Computed values

Nb3GaC in Cmcm, No. 63 by r2SCAN meta-GGA => Eliashberg coupling constant λ 0.51, percentage of the electron-phonon coupling constant λ from the three lowest branches 24 %, superconducting transition temperature 1.7 K, T_c^aniso 2.1 K, superconducting transition temperature from the McMillan formula 2.0 K, critical temperature T_c estimated with the Allen–Dynes equation 2.0 K
Pt5InAs in P4/mmm, No. 123 by PBEsol+SOC => Eliashberg coupling constant λ 0.10, percentage of the electron-phonon coupling constant λ from the three lowest branches 26 %, superconducting transition temperature 0.00 K, T_c^aniso 0.00 K, γ (with electron-phonon mass enhancement) 2.3 mJ/(K² mol of formula units), total DOS at the Fermi level (both spins) 0.12 per eV per atom